Computed values

r²SCAN+D3(BJ) run on C12H24N2S2 in P-1, triclinic finished: largest S–ligand distance in the first coordination shell = 1.671 Å
DFT-r2SCAN run on Mg2OS in Pmmn, orthorhombic, at 4 GPa finished: largest S–ligand distance in the first coordination shell = 2.752 Å, volume strain ε_V = -3.619 %